tetragonal Ni₂LaGe₂ (No. 139); PET-OMat-S (machine-learned potential); volume of the unit cell 175.2 Å³; number of formula units Z 2; volume per atom 17.52 Å³
hexagonal CuNi₂Y₆ (No. 189); r2SCAN+rVV10; volume of the unit cell (Z = 1) 214.8 Å³
rhombohedral Hg₄MgTe₅ (No. 160); HSE06; volume of the unit cell (hexagonal axes) 1050 Å³; number of formula units Z 3
CuAl2AsS2 (I-4m2); r2SCAN; volume of the unit cell 237.5 Å³; number of formula units Z 2
tetragonal ZrHf₂C₃ (No. 139); optB88-vdW; volume of the unit cell 153.3 Å³; number of atoms in the cell 12; volume per atom 12.77 Å³
ZrHgSe2 (R-3m); AM05; volume of the unit cell (hexagonal axes, Z = 3) 305.5 Å³
rhombohedral U₂PbSrO₈ (No. 166); r2SCAN+rVV10; volume of the unit cell (hexagonal axes, Z = 3) 495.0 Å³
cubic Pb₂Pt (No. 225); r2SCAN+rVV10; volume of the unit cell (12 atoms) 302.6 Å³
chalcopyrite CGSe; r2SCAN; volume of the unit cell (16 atoms) 348.8 Å³
rhombohedral MgPtO₂ (No. 166); PW91; volume of the unit cell (hexagonal axes) 139.8 Å³; number of formula units Z 3
NbVCrCo (I4/mmm); PBEsol; volume of the unit cell (Z = 4) 207.2 Å³
monoclinic ordered In₀.₈Ga₀.₂Te (No. 12); MACE-MPA-0 (machine-learned potential); volume of the unit cell 600.6 Å³; number of atoms in the cell 20; volume per atom 30.03 Å³
tetragonal BeGeP₂ (No. 115); r2SCAN; volume of the unit cell 69.88 Å³; number of atoms in the cell 4
orthorhombic In₉Mo₂Nb (No. 69); PBEsol; volume of the unit cell (48 atoms) 953.0 Å³
CaCu2S2 (I41/amd); HSE06; volume of the unit cell 402.2 Å³; number of atoms in the cell 20
monoclinic PtSnS₂Se₂ (No. 10); r2SCAN+D3(BJ); volume of the unit cell 135.3 Å³; number of atoms in the cell 6; volume per atom 22.55 Å³
triclinic Cu₄Si₂Te₅Se (No. 1); r2SCAN; volume of the unit cell 300.9 Å³; number of formula units Z 1; volume per atom 25.07 Å³
tetragonal V₂AlO₄ (No. 141); r2SCAN+U; volume of the unit cell (Z = 4) 282.5 Å³
rhombohedral RhAlO₃ (No. 148); r2SCAN; volume of the unit cell (hexagonal axes, Z = 6) 288.6 Å³; volume per atom 9.620 Å³
tetragonal Pt₆MnCr (No. 123); rMS-RPBEl; volume of the unit cell 116.5 Å³; number of atoms in the cell 8; volume per atom 14.57 Å³
Ca2La2CuAgP4 (Cm); r2SCAN; volume of the unit cell 490.1 Å³; number of atoms in the cell 20; volume per atom 24.50 Å³
monoclinic Cu₂GeO₂ (No. 15); MACE-MPA-0 (machine-learned potential); volume of the unit cell (20 atoms) 266.8 Å³
monoclinic tin(IV) oxide (SnO₂) (No. 12); r2SCAN+rVV10+SOC; volume of the unit cell 249.6 Å³; number of formula units Z 6
hexagonal GaPtTi (No. 194); HSE06; volume of the unit cell (6 atoms) 90.76 Å³
tetragonal hafnium(IV) oxide (HfO₂) (No. 125); r2SCAN; volume of the unit cell 131.7 Å³; number of formula units Z 4
monoclinic BiAs₂Te₃I₃ (No. 12); r2SCAN+rVV10; volume of the unit cell (Z = 4) 1386 Å³
orthorhombic La₄N₂Te₃ (No. 58); HSE06; volume of the unit cell 540.4 Å³; number of atoms in the cell 18
orthorhombic Zr₄CN₃ (No. 65); PBEsol; volume of the unit cell (Z = 2) 192.8 Å³; volume per atom 12.05 Å³
triclinic NaSi₂O₅H (No. 1); r2SCAN; volume of the unit cell (9 atoms) 117.0 Å³
KSnH (Ama2); r2SCAN; volume of the unit cell (Z = 4) 332.9 Å³
orthorhombic Ga₅PBi₃Sb (No. 44); optPBE-vdW; volume of the unit cell 607.2 Å³; number of atoms in the cell 20; volume per atom 30.36 Å³
tetragonal Zn₂PtSc (No. 123); r2SCAN; volume of the unit cell 64.04 Å³; number of atoms in the cell 4